First-principles data

NiAs-type CrSb by PBEsol -> 300 K current-weighted mean free path of conduction electrons 12 nm, magnitude of the current spin polarization 0.0 %
TaNiAs (P6<sub>3</sub>/mmc, #194) by HSE06 -> V/N 14.3 Å3/atom
antiperovskite Sc<sub>3</sub>InN by r2SCAN -> a-axis lattice constant 4.463 angstrom, calculated density 4.925 g/cm^3, mean nearest-neighbour distance 2.417 angstrom, minimum distance from Sc to its nearest neighbors 2.232 angstrom, longest Sc–X distance (X = first-shell neighbor) 2.232 angstrom [experiment: a = 4.448 Å (cubic)]
ordered Zn<sub>0.25</sub>Cd<sub>0.25</sub>Hg<sub>0.5</sub>S (I-4, #82) by CAM-B3LYP -> arithmetic mean of the Voigt and Reuss shear moduli 24.27 GPa, Hill Young's modulus E<sub>H</sub> 64.83 GPa, maximum phonon frequency at Γ (simulation cell) 305.6 1/cm, ΔH<sub>mix</sub> relative to CdHgS<sub>2</sub> (I-42d) and ZnHgS<sub>2</sub> (I-42d) 3.014 meV/atom, Poisson's ratio ν<sub>H</sub> in the Hill approximation 0.336, polycrystalline longitudinal sound velocity 4.032 km/s